compound	symmetry	system	theory	remark	result
CuZn7	P-6m2	-	r²SCAN	-	Drude plasma energy ħΩ_p 7.76 eV; RMS Fermi velocity 14.0 ×10⁵ m/s; bulk resistivity × electron mean free path 11.9 ×10⁻¹⁶ Ω m²; lowest plasma frequency ωp 7.69 eV; ωp,max 7.88 eV; ρ × λ (best axis) 11.6 ×10⁻¹⁶ Ω m²
BaPt2Zn3	P6/mmm, No. 191	-	r²SCAN	-	Bader volume averaged over Ba sites 25.5 Å³; Bader volume averaged over Pt sites 23.3 Å³; Bader volume averaged over Zn sites 15.1 Å³
VPdCuP2	Pmm2	-	r2SCAN+rVV10	the magnetic order is undecided	highest magnetic moment on any atom 0.71 μ_B; saturation magnetization 0.00 T; magnitude of the spin polarisation of the Fermi-level density of states 0.00 %; lowest energy among non-FM spin configurations, referenced to FM -3 meV per magnetic atom
MnNiSb4	P2/m, No. 10	-	r²SCAN	-	total DOS at the Fermi energy calculated with SOC 0.38 per eV per atom
Ca3Li4N6Si2	C2/m, No. 12	-	HSE	-	computed smallest valence-to-conduction band separation at the same k-point 3.60 eV; computed Eg (with SOC) 3.52 eV
CsSe3Ti	P-1, No. 2	-	r2SCAN+rVV10	-	Bader volume averaged over Cs sites 37.5 Å³; Bader volume averaged over Ti sites 10.5 Å³; Bader volume averaged over Se sites 35.3 Å³
Hf16.67Si16.67O66.67 glass (at.%)	-	zirconium-for-silicon substitution, arithmetic mean over sites	HSE	this method missed its lab check; a learned potential made the glass	vertical (Franck–Condon) +1 → 0 transition level above the VBM 2.54 eV; vertical charge transition level below the CBM, charge +1 to 0 3.41 eV
GeSb2Te4	R3m	Ge vacancy, in the growth that favours it most	r2SCAN+rVV10 with HSE06 band edges	further charges may be stable	defect formation energy at the valence band maximum (q = 0) 0.57 eV; defect formation energy at the valence band maximum (q = -1) 0.57 eV; defect formation energy at the valence band maximum (q = -2) 0.58 eV